Calculated properties

With r²SCAN, we obtain for La6Ru3Ag (P21/m) a N_5d(EF) of La in states/(eV·La atom) of 0.69, a N_4f(EF) of La in states/(eV·La atom) of 0.054, a N_4d(EF) of Ru in states/(eV·Ru atom) of 0.22 and a N_4d(EF) of Ag in states/(eV·Ag atom) of 0.030.
With r²SCAN, we obtain for CuMnNbS4 (Imma) a N_3d(EF) of Cu in states/(eV·Cu atom) of 0.18, a N_3d(EF) of Mn in states/(eV·Mn atom) of 0.37, a N_4d(EF) of Nb in states/(eV·Nb atom) of 0.82 and a N_3p(EF) of S in states/(eV·S atom) of 0.24.
With r²SCAN, we obtain for Sr6MgGa2 (Immm) a N_4d(EF) of Sr in states/(eV·Sr atom) of 0.57, a N_4s(EF) of Ga in states/(eV·Ga atom) of 0.009 and a N_4p(EF) of Ga in states/(eV·Ga atom) of 0.69.
With r²SCAN, we obtain for La2Ni2Zn3Al (Cm) a N_5d(EF) of La in states/(eV·La atom) of 0.51, a N_4f(EF) of La in states/(eV·La atom) of 0.077, a N_3d(EF) of Ni in states/(eV·Ni atom) of 0.26, a N_3d(EF) of Zn in states/(eV·Zn atom) of 0.008 and a N_3p(EF) of Al in states/(eV·Al atom) of 0.39.